DFT results

| compound | system | theory | electron-phonon coupling constant λ | electrons' mean free path at 300 K [nm] | measured |
|---|---|---|---|---|---|
| face-centered cubic Au | - | PBEsol | 0.165 | 36.18 | electron–phonon coupling constant = 0.13 (femtosecond pump-probe reflectivity) |
| cubic CTi | at 9 GPa | r²SCAN | 0.191 | 26.76 | - |